Calculated properties

Calculations on Mg3B2CrO8 in Pc, no. 7 with PBE+U yield a cell volume of 273.0 Å³, a number of formula units Z of 2 and a volume per atom of 9.750 Å³.
Calculations on RbInO2 in R-3m, no. 166 with r²SCAN+rVV10 yield a cell volume (hexagonal axes, Z = 3) of 183.6 Å³ and a volume per atom of 15.30 Å³.
With r²SCAN, we obtain for BaPtO3 in C2/m, no. 12 a volume of the conventional unit cell of 308.1 Å³, a number of atoms in the cell of 20 and a volume per atom of 15.40 Å³.
With r²SCAN, we obtain for CaPtGe in Pnma a unit-cell volume (Z = 4) of 235.3 Å³.